DFT results

According to r2SCAN+rVV10, Y6Rh2Te3S in C2/m has a modulus of rigidity of 36.0 GPa, an E of 92.6 GPa, a negative ratio of transverse to axial strain of 0.29, a mass density of 6.14 g/cm^3, a K of 71.8 GPa and an A^U of 0.44.
At the DFT (r2SCAN) level, EuAuGe in Imm2 shows a modulus of rigidity of 39.4 GPa, an E of 99.9 GPa, a negative ratio of transverse to axial strain of 0.27, a mass density of 10.5 g/cm^3, a K of 70.1 GPa and an A^U of 0.35.
According to DFT (r2SCAN), SmRh in Pm-3m has a modulus of rigidity of 23.6 GPa, an E of 66.1 GPa, a negative ratio of transverse to axial strain of 0.40, a mass density of 10 g/cm^3, a K of 110 GPa and an A^U of 0.14.
At the DFT (r2SCAN) level, Cs3HS2O8 in C2/m shows a modulus of rigidity of 10.5 GPa, an E of 27.4 GPa, a negative ratio of transverse to axial strain of 0.30, a mass density of 3.87 g/cm^3, a K of 22.4 GPa and an A^U of 1.6.